Calculated properties

With r²SCAN, we obtain for monoclinic ScInGa2N4 [P2/m, No. 10] a d_min(N–first shell) of 2.125 Å and a distance from N to its farthest first-shell neighbor of 2.286 Å.
With r2SCAN+U, we obtain for Sr2CoWO6 [C2/m] a hole eff. mass (8° from a) of 3.1 m₀, a b-axis hole effective mass of 4.1 m₀ and an effective mass of holes at 8° to the ab-plane normal of 22 m₀.
With r2SCAN+rVV10, we obtain for a film of Au(111) on ZrO2(101) (tetragonal zirconia type) (remark: this method failed a lab check: a work of adhesion's change between two substrates) an ideal work of separation of 0.63 J m-2 and an interfacial work of adhesion (bounded above by 2γ of the metal) of 0.63 J m-2.
Calculations on the (100) surface of La2Au [Pnma] (ending in half a plane of La over La) with r²SCAN yield an E_vac − E_F of 2.52 eV.